Ba2C12HF (space group P-6m2) was studied in phonons alone in r2SCAN, at 300 K, where its mean free path of electrons at 300 K in r2SCAN, with any correction for spin-orbit coupling equals 18.9 nm and its phonon-limited resistivity at 300 K in r2SCAN, with any correction for spin-orbit coupling equals 10.09 μΩ cm.

Within r2SCAN+rVV10, K2LaP2S7 (space group P21/c) is found to have a shear modulus of 10.8 GPa, a Young's modulus of 28.0 GPa, a Poisson ratio of 0.30, a density of 2.74 g/cm³, a hydrostatic bulk modulus of 22.1 GPa and a universal anisotropy index of 1.2.